Formula, Space group, Theory, Remark, Result
Nb5GaSb2, I4/mcm, DFT (r2SCAN), -, total moment μ_tot 0.00 μB per formula unit
chalcopyrite AgFeSe2, -, vdW-DF3-opt2, in its own antiferromagnetic order, total magnetic moment 0.00 μB/formula unit
CoRh2, Pnma, DFT (r2SCAN), -, magnetic moment 3.38 μB per formula unit
Y8P6N, Fm-3m, DFT (r2SCAN), -, magnetic moment per formula unit 1.15 μB